DFT results

Q: What does HSE06 give for V2HfO6 (Pbcn)?
A: The unit cell volume (36 atoms) is 365.4 Å³.

Q: What does r²SCAN+rVV10 give for VPa2S6 (C2/m)?
A: The unit cell volume is 363.6 Å³, the number of atoms in the cell is 18 and the volume per atom is 20.20 Å³.

Task: estimate the r2SCAN result for Pt9Rh3Ru4 (Pm-3m).
Answer: unit cell volume 468.8 Å³ and number of formula units Z 2

Task: estimate the r2SCAN result for PdY2Ca (Pnma).
Answer: unit cell volume (16 atoms) 466.1 Å³

Q: What does HSE06 give for KNaB2O4 (Pmn21)?
A: The unit cell volume is 222.9 Å³ and the number of formula units Z is 2.

Task: estimate the r²SCAN+U result for Mn2WO5 (P-1).
Answer: unit cell volume (Z = 2) 200.5 Å³

Q: What does r²SCAN+D3(BJ)-ATM+SOC give for wurtzite InAs (P63mc)?
A: The unit cell volume is 112.5 Å³ and the number of atoms in the cell is 4.

Q: What does r²SCAN0 give for anhydrite (CaSO4) (Cmcm)?
A: The unit cell volume is 301.0 Å³ and the number of formula units Z is 4.

Task: estimate the mBEEF result for AgIr2LiO6 (R3).
Answer: unit cell volume (hexagonal axes) 317.1 Å³ and number of atoms in the cell 30

Task: estimate the PBE result for VHfTaC3 (P-3m1).
Answer: unit cell volume (Z = 2) 131.5 Å³

Q: What does MACE-MPA-0 (machine-learned potential) give for YGdH2O4 (Pm)?
A: The unit cell volume is 93.21 Å³ and the number of formula units Z is 1.

Q: What does HSE06 give for Sn2Ge4Si3C3 (Cm)?
A: The unit cell volume is 428.6 Å³, the number of atoms in the cell is 24 and the volume per atom is 17.86 Å³.

Task: estimate the PBEsol result for MgCs2S2O6 (R-3m).
Answer: unit cell volume (hexagonal axes) 547.7 Å³, number of formula units Z 3 and volume per atom 16.60 Å³

Q: What does PET-OMat-S (machine-learned potential) give for Pd6Te3Se (R3)?
A: The unit cell volume (hexagonal axes) is 638.7 Å³ and the number of formula units Z is 3.

Q: What does r²SCAN+rVV10 give for Sn2Ta5Ge (Cmcm)?
A: The unit cell volume is 587.8 Å³ and the number of formula units Z is 4.

Task: estimate the r2SCAN result for Al3CuTi2 (Pm).
Answer: unit cell volume (6 atoms) 92.03 Å³ and volume per atom 15.34 Å³